Task: estimate the rVV10 result for trigonal TiVSn$_2$S$_8$ (space group P$\bar{3}$m1).
Answer: unit cell volume (12 atoms) 255.6 Å³

Q: What does DFT (PBEsol) give for cubic CdHg$_3$Se$_4$ (space group Pm$\bar{3}$m)?
A: The cell volume V (8 atoms) is 181.2 Å³ and the volume per atom is 22.66 Å³.

Q: What does HSE06 hybrid DFT give for tetragonal Sc$_2$InGa$_2$N$_5$ (space group I4mm)?
A: The volume of the conventional unit cell (20 atoms) is 217.8 Å³ and the volume per atom is 10.89 Å³.

Q: What does r2SCAN meta-GGA give for MgHfAuZn (space group F-43m)?
A: The unit-cell volume (Z = 4) is 284.0 Å³ and the volume per atom is 17.75 Å³.